Simulation summary

We ran r2SCAN+rVV10 on C6H12N2S2 (P21/c, monoclinic) and found that its electrons per atom (filled shells, S 3p) is 4.1 and its band centre from the valence band top (filled shells, S 3p) is -2.21 eV. We ran DFT (LDA) on MoNiGe2 (P4mm) and found that its formation energy is 0.0 eV per atom. When Cd4Pd2GaAl (P-6m2, hexagonal) is calculated with DFT (LDA), the density of states within about 0.2 eV of the Fermi level is 0.223 states/eV per atom. When In3TiCl6 (P21/c) is calculated with r2SCAN+U+rVV10, the field gradient Vzz (Ti) is 6.94 ×10²¹ V/m², the field gradient's asymmetry (Ti) is 0.12, the quadrupole coupling size (Ti) is 41.4 MHz and the highest NQR line (Ti) is 8.87 MHz. When a vanadium-for-Zr substitution in Zr33.33O66.67 glass (average over sites) is calculated with DFT-HSE06 (remark: this method missed its lab check; a learned potential made the glass), the vertical level above valence band (charge -1 to 0) is 1.52 eV, the vertical level below conduction band (charge -1 to 0) is 3.69 eV, the vertical level above valence band (charge -1 to -2) is 5.10 eV, the vertical level below conduction band (charge -1 to -2) is 0.06 eV, the vertical level above valence band (charge -2 to -1) is 3.14 eV and the vertical level below conduction band (charge -2 to -1) is 2.07 eV. We ran r2SCAN + SOC on LaMnNi4 (Cmmm, orthorhombic) and found that its magnetic anisotropy constant is 0.54 MJ/m³, its magnetic anisotropy energy is 0.30 meV per magnetic atom, its magnetic anisotropy field is 2.1 T, its magnetic hardness parameter is 1.28, its bound on the energy product is 83 kJ/m³ and its spin magnetisation is 0.64 T. We ran DFT-HSE06 on RbInSe2 (C2/c, monoclinic) and found that its calculated least direct gap is 2.60 eV, its calculated band gap with spin-orbit coupling is 2.47 eV and its calculated least direct gap with spin-orbit coupling is 2.47 eV. When SmTm9Bi2Pt2Sn7Ge2SiO42 (C2/m, monoclinic) is calculated with DFT-r2SCAN, the formation energy is -2.6 eV per atom. We ran r2SCAN+rVV10 with HSE06 band edges on ZnSe(110) deposited on CaIn2P2(10-10) and found that its valence offset (film less substrate) is -1.90 eV and its conduction offset (film less substrate) is -0.70 eV. When La2ZnIn2 (C2/m, monoclinic) is calculated with DFT-r2SCAN, the bulk modulus is 54 GPa. We ran DFT-r2SCAN on Hf2ZrIrAg2Al3 (Amm2, orthorhombic) and found that its unscreened plasma energy of free electrons is 3.04 eV, its least unscreened plasma energy over polarisations is 2.71 eV, its lowest plasmon is 14.78 eV, its plasmonic quality −ε1/ε2 at 633 nm is 0.03, its sunlight absorbed by an opaque piece is 47 % and its daylight through a 10 nm film is 30 %. We ran r2SCAN+SOC on Rb3K2AuSb2 (R-3m, rhombohedral) and found that its calculated band gap is 1.2 eV. We ran r2SCAN+U on ZnCrAsO6 (P42nm, tetragonal) and found that its site moments (Cr) is 1.24 μB. We ran DFT-r2SCAN on Nb5P3 (Pnma, orthorhombic) and found that its mean Bader charge (Nb) is 0.93 e and its mean Bader charge (P) is -1.54 e. When Cu8Ga2Al (C2/m) is calculated with DFT-r2SCAN, the shear modulus is 47.1 GPa, the Young's modulus is 127 GPa, the Poisson ratio is 0.35, the density is 8.33 g/cm³, the hydrostatic bulk modulus is 146 GPa and the universal anisotropy index is 3.5. When P on S's site in ZrS3 (Cmcm) (site 8g at 0.2 0.91 0.25) is calculated with r2SCAN+rVV10 with HSE06 band edges, the emission width at 300 K (hole capture at charge -1) is 0.27 eV. When Hf3SnO8 (I-42m, tetragonal) is calculated with SCAN0, the calculated smallest direct gap is 6.829 eV. We ran DFT-r2SCAN on Mo2ZnC (R-3m) and found that its elastic Debye temperature is 431.2 K. When CuCd2AlSeS3 (Cm, monoclinic) is calculated with DFT-r2SCAN, the net magnetic moment is 0.0 μB per atom. We ran DFT (LDA) on Li2CdSTe (P3m1, trigonal) and found that its hole mass (harmonic mean over directions) is 0.341 m_e. When InGa5P3Sb3 (P3m1, trigonal) (biaxial ε_∥ = -1%, (11-20) plane) is calculated with r2SCAN+D3(BJ), the calculated band gap is 0.0 eV. When a dilute Hg solute in V2C (P-3m1) is calculated with DFT-r2SCAN, the heat of solution of Hg on V's site is 3.97 eV, the heat of solution of Hg on V's site at saturation is 3.97 eV, the change of volume by one atom of Hg on V's site is 7.4 Å³ and the binding energy of Hg on V's site with a vacancy is 1.96 eV. When Sr3SeF3 (R-3, rhombohedral) is calculated with DFT-r2SCAN, the electrons per atom (filled shells, Se 4p) is 5.4, the band centre from the valence band top (filled shells, Se 4p) is -3.53 eV, the electrons per atom (filled shells, F 2p) is 5.8 and the band centre from the valence band top (filled shells, F 2p) is -7.24 eV. When ScC (Fm-3m) is measured, the density is 3.59 g/cm³. We ran DFT-r2SCAN on NaCl-type ScC and found that its density is 3.69 g/cm³, its energy above competing phases is 345 meV/atom, its cohesive energy is 6.07 eV/atom and its states at Fermi level is 0.68 per eV per atom. When Zn2SiTe4 (I-4, tetragonal) is calculated with DD-RSH-CAM with spin-orbit coupling, the calculated band gap is 1.5 eV. When ZnGaPS (R3m, rhombohedral) is calculated with DFT-r2SCAN, the shear modulus is 46.7 GPa, the Young's modulus is 118 GPa, the Poisson ratio is 0.26, the density is 4.12 g/cm³, the hydrostatic bulk modulus is 82.1 GPa and the universal anisotropy index is 0.61. We ran r2SCAN+rVV10 on ordered Cd0.875Zn0.125Te (F-43m, cubic) and found that its mean phonon frequency (Cd) is 96 cm-1, its mean phonon frequency (Zn) is 126 cm-1 and its mean phonon frequency (Te) is 108 cm-1. When Ni5CuAl4 (P4/mmm, tetragonal) is calculated with DFT-r2SCAN, the reflectance (450 nm) is 42 %, the reflectance (550 nm) is 47 %, the reflectance (633 nm) is 56 % and the reflectance (650 nm) is 57 %. When Ni(111)/rock salt-type LiF(001) is calculated with r2SCAN+rVV10 with HSE06 band edges, the electron barrier is 6.44 eV. We ran r2SCAN+rVV10 on AgAl5Se8 (P-42m) (at 600 K) and found that its lattice thermal conductivity is 1.3 W/(m K), its isotopically pure lattice thermal conductivity is 1.3 W/(m K), its lattice thermal conductivity in 100 nm grains is 1.1 W/(m K), its lattice thermal diffusivity is 0.78 mm²/s, its isochoric heat capacity is 1.65 MJ/(m³ K) and its heat capacity weighted anharmonic linewidth percent of frequency is 3.9. When Sb(0001)/wolframite-type MgWO4(−111) is calculated with r2SCAN+rVV10 (remark: this method failed a lab check: a work of adhesion's change between two substrates), the work of separation is 0.28 J/m², the work of adhesion (at most twice the metal's surface energy) is 0.28 J/m² and the contact angle is 95 degrees. When Nd2(C2O4)3·6H2O (P-1, triclinic) is calculated with r2SCAN+rVV10, the mean Bader charge (Nd) is 2.35 e, the mean Bader charge (H) is 0.64 e, the mean Bader charge (C) is 1.76 e and the mean Bader charge (O) is -1.27 e.